Formula & Symmetry & Method & Remark & Result \\
\hline
lutetium monosilicide & Cmcm & PET-OMat-S (machine-learned potential) & - & unit cell volume (8 atoms) 162.1 Å³ \\
NiCuCl$_{4}$ & Cmmm & PBE & - & unit cell volume (12 atoms) 253.7 Å³ \\
AgCo$_{2}$Y$_{3}$ & P4/mmm & r2SCAN & - & unit cell volume 125.7 Å³; number of formula units Z 1 \\
Li$_{2}$Ca & Fd$\bar{3}$m & PET-MAD-S 1.6 (machine-learned potential) & - & unit cell volume 684.7 Å³; number of atoms in the cell 24 \\
Ni2Al & P-3m1 & MEAM (force field) & doubtful: this method may have relaxed the cell to another structure than the given one & unit cell volume (6 atoms) 69.32 Å³ \\
ZrSc$_{2}$In$_{2}$ & I4/mmm & r2SCAN & - & unit cell volume 234.6 Å³; number of atoms in the cell 10 \\
molybdomenite (lead selenite) & - & r2SCAN+rVV10 & - & unit cell volume (10 atoms) 155.4 Å³ \\
BaNbAg2Sb4 & P4mm & PET-OMAD-S (machine-learned potential) & - & unit cell volume (Z = 1) 197.8 Å³; volume per atom 24.73 Å³ \\
Al$_{6}$Pt$_{4}$RhCu & I4/mmm & rev-vdW-DF2 & - & unit cell volume (24 atoms) 346.4 Å³; volume per atom 14.44 Å³ \\
Ru$_{2}$SrO$_{4}$ & I4/mmm & r2SCAN & - & unit cell volume 412.4 Å³; number of atoms in the cell 28 \\
AuIrBa$_{4}$I$_{2}$ & P2/m & r2SCAN+rVV10 & - & unit cell volume (Z = 1) 309.0 Å³ \\
Pb4SBr6 & Cm & r2SCAN+rVV10 & - & unit cell volume 671.2 Å³; number of atoms in the cell 22 \\
LuPt2In & Fm-3m & r2SCAN & - & unit cell volume 297.4 Å³; number of formula units Z 4; volume per atom 18.59 Å³ \\
Sc3NbH8 & I4/mmm & r2SCAN & - & unit cell volume (Z = 2) 206.4 Å³ \\
MnCrV$_{4}$ & P4/mmm & HSE06 & - & unit cell volume 72.81 Å³; number of atoms in the cell 6 \\
Si$_{2}$Br & R$\bar{3}$m & r2SCAN+rVV10 & - & unit cell volume (hexagonal axes, Z = 6) 439.8 Å³ \\